DFT results

According to SevenNet-l3i5 (machine-learned potential), CoSi2 in P6/mmm has a unit-cell volume (Z = 1) of 34.38 Å³ and a volume per atom of 11.46 Å³.
According to GGA-PBEsol, monoclinic SnCu4Pt3 in C2/m has a conventional cell volume of 222.4 Å³ and a number of formula units Z of 2.
At the GFN1-xTB (tight binding) level, 3R-MoS2 (remark: doubtful: it relaxed to a cell whose proportions differ from the given one's by over 8%) shows a unit cell volume (hexagonal axes, 9 atoms) of 160.1 Å³.
According to GGA-PBEsol, tetragonal SnNiLaN in P4/nmm has a volume of the unit cell (8 atoms) of 141.5 Å³.
According to GGA-PBEsol, body-centered cubic Li has a cell volume V of 40.50 Å³ and a number of atoms in the cell of 2.
According to LDA, MnSn2 in I4/mcm has a unit cell volume of 220.0 Å³ and a number of atoms in the cell of 12.
At the r²SCAN level, tetragonal CoEuGeN in P4/nmm shows a volume of the unit cell (8 atoms) of 121.1 Å³.
At the PET-OMAD-S (machine-learned potential) level, cubic Ba2As in Fm-3m shows a volume of the unit cell of 463.9 Å³ and a number of formula units Z of 4.
At the r2SCAN+rVV10 level, monoclinic RuGdCa2O6 in C2/m shows a unit-cell volume of 260.6 Å³ and a number of formula units Z of 2.
At the GGA-PBEsol level, Y2IrPdC in P4/mmm shows a volume of the conventional unit cell (Z = 1) of 91.78 Å³ and a volume per atom of 18.36 Å³.
According to r2SCAN+rVV10, tetragonal TiB in I41/amd has a unit-cell volume of 168.2 Å³, a number of atoms in the cell of 16 and a volume per atom of 10.51 Å³.
At the r²SCAN level, hexagonal MnSe in P63mc shows a volume of the unit cell (Z = 2) of 100.1 Å³.
At the GGA-PBEsol level, monoclinic AlO2H in C2/m shows a unit cell volume (Z = 12) of 362.9 Å³ and a volume per atom of 7.560 Å³.
According to GGA-PBE, rhodochrosite (MnCO3) in R-3c has a conventional cell volume (hexagonal axes) of 317.7 Å³ and a number of atoms in the cell of 30.
According to r2SCAN+rVV10, Ag10Cu8Mg2O15 in I41/a has a unit cell volume (Z = 4) of 1844 Å³.
According to r²SCAN, cubic Sc4NiCuS8 in F-43m has a cell volume V (56 atoms) of 1124 Å³.